Computed values

CeHo<sub>3</sub>S<sub>6</sub> (space group No. 11)
functional: r2SCAN
conduction-band effective mass: 0.78 m_0

CuSb<sub>3</sub>Ti<sub>5</sub> (space group No. 193)
functional: r2SCAN
remark: without LO-TO splitting
highest-frequency Γ mode without LO–TO splitting: 306 cm⁻¹

ZnTe<sub>0.625</sub>Se<sub>0.375</sub>/Zn<sub>0.25</sub>Cd<sub>0.75</sub>S<sub>0.875</sub>Te<sub>0.125</sub> interface on InP(110)
functional: HSE06 + spin-orbit coupling
conduction band step from ZnTe0.625Se0.375 to Zn0.25Cd0.75S0.875Te0.125: -0.878 eV
valence band step from Zn0.25Cd0.75S0.875Te0.125 to ZnTe0.625Se0.375: 0.752 eV
computed band gap of ZnTe0.625Se0.375: 1.838 eV
computed band gap of Zn<sub>0.25</sub>Cd<sub>0.75</sub>S<sub>0.875</sub>Te<sub>0.125</sub>: 1.713 eV

BaBiLiSSe2 (space group Cmcm)
functional: r2SCAN
mean atomic volume: 26.4 A^3/atom

CeTl<sub>2</sub>Cl<sub>6</sub> (space group #14)
functional: r2SCAN+rVV10
Cl 3p orbital occupancy per atom: 5.3
Cl 3p-band center vs. VBM (occupied states): -1.54 eV

aluminum selenide (Al<sub>2</sub>Se<sub>3</sub>) (space group No. 9), +2% biaxial strain in the (001) plane, other dimensions held
functional: PBEsol
static relative permittivity: 9.7

ε-Bi2O3 (space group Pccn), N on O's site, site 8e at 0.13 0.06 0.83
functional: r2SCAN with HSE06 band edges
PL FWHM (300 K, electron capture, initial charge 0): 0.53 eV

Ag<sub>4</sub>PdZn<sub>5</sub> (space group No. 123), (101) slab, 9.1 Å film
functional: HSE06
WF: 3.97 eV

scheelite-type strontium chromate
functional: r2SCAN
Cr 3d orbital occupancy per atom: 3.9
Cr 3d-band center vs. VBM (occupied states): -3.68 eV
O 2p orbital occupancy per atom: 4.8
O 2p-band center vs. VBM (occupied states): -2.06 eV

Na4BeP2 (space group R-3m)
functional: r2SCAN
principal component of the electric field gradient at the beryllium site: -1.30 ×10²¹ V/m²
EFG asymmetry parameter η at the Be site: 0.00
Be NQCC (absolute value): 1.67 MHz
highest nuclear quadrupole resonance frequency of beryllium: 0.833 MHz
principal component of the electric field gradient at the phosphorus site: -1.61 ×10²¹ V/m²
EFG asymmetry parameter η at the P site: 0.00

I4<sub>1</sub>md NbP(001)/F-43m GaN(110) interface
functional: r2SCAN+rVV10
shortest film–substrate distance: 2.15 Å

GeInS<sub>3</sub> (space group No. 162)
functional: r2SCAN+rVV10
B/G ratio: 1.84
compressional wave velocity: 3.81 km s⁻¹
transverse sound velocity: 2.14 km s⁻¹
mean acoustic wave velocity: 2.38 km s⁻¹
Debye temperature θ<sub>D</sub>: 251 K
minimum lattice thermal conductivity κ<sub>min</sub>: 0.56 W/(m·K)

SiH/ZrSe<sub>2</sub> vdW heterojunction
functional: r2SCAN+rVV10
interfacial binding energy (E<sub>b</sub>): 8.69 meV Å⁻²
interfacial distance: 2.72 Å
interface dipole energy: -0.0409 eV

Fe<sub>4</sub>Mn<sub>3</sub> (space group No. 12)
functional: PBEsol
heat of formation: 0.07 eV atom⁻¹

C<sub>10</sub>H<sub>12</sub>N<sub>2</sub>O<sub>10</sub>S<sub>2</sub>Zn (space group No. 14)
functional: r2SCAN+rVV10
principal component of the electric field gradient at the nitrogen site: -3.15 ×10²¹ V/m²
EFG asymmetry parameter η at the N site: 0.80
N NQCC (absolute value): 1.56 MHz
highest nuclear quadrupole resonance frequency of nitrogen: 1.48 MHz
principal component of the electric field gradient at the zinc site: 3.35 ×10²¹ V/m²
EFG asymmetry parameter η at the Zn site: 0.31

AlInS<sub>3</sub> (space group No. 12)
functional: MACE-MPA-0+D3(BJ) (machine-learned potential)
lowest q = 0 optical phonon frequency ν<sub>opt</sub> (minus sign if imaginary): 50.10 cm⁻¹

TaNbMn (space group Ima2)
functional: MACE-MPA-0 (machine-learned potential)
mean atomic volume: 16.2 A^3/atom

BO<sub>3</sub>SbSr<sub>3</sub> (space group No. 194)
functional: r2SCAN
one-dimensional rms displacement of Sr atoms at 0 K: 0.042 Å
one-dimensional rms displacement of Sb atoms at 0 K: 0.039 Å
one-dimensional rms displacement of B atoms at 0 K: 0.053 Å
one-dimensional rms displacement of O atoms at 0 K: 0.061 Å

Mg<sub>9</sub>Pd<sub>2</sub>Sr (space group No. 141)
functional: r2SCAN
heat of formation: -0.29 eV atom⁻¹

As<sub>2</sub>Se<sub>2</sub>Te (space group No. 160)
functional: r2SCAN+rVV10
principal component of the electric field gradient at the tellurium site: -4.51 ×10²¹ V/m²
EFG asymmetry parameter η at the Te site: 0.00

Zn2BeS3 (space group Cmc21), (310) surface
functional: r2SCAN+rVV10
surface energy: 0.68 J/m²

ScRh4Si2 (space group Pnma)
functional: r2SCAN
elastic stiffness constant C<sub>44</sub>: 130 GPa
elastic stiffness constant C<sub>55</sub>: 51.3 GPa
elastic stiffness constant C<sub>66</sub>: 92.9 GPa

NiRh5Zn4 (space group P4/mmm)
functional: r2SCAN
total magnetic moment per atom: 0.25 μB/atom

Ag2FeTeO6 (space group P21/c)
functional: HSE06
computed band gap in one spin channel: 2.60 eV